Computed values

NaCu2AuCl8 (#10) | r²SCAN+rVV10 | sizes of spin moments (with spin-orbit coupling, Cu): 0.56 μB
Sr3HfRuO7 (#107) | r²SCAN | sizes of spin moments (with spin-orbit coupling, Ru): 1.16 μB | net spin moment (with spin-orbit coupling): 2.05 μB per formula unit